Formula  Symmetry  Method  Bulk modulus [GPa]  measured
Ag2MgInS4  I-4  r2SCAN  59  -
NiAl  Pmmn  r2SCAN  170  NiAl (Pm-3m): bulk modulus = 166 GPa
CaY2Zn4Si4  Immm  r2SCAN  86  -
α-Tb2S3  -  r2SCAN  86  -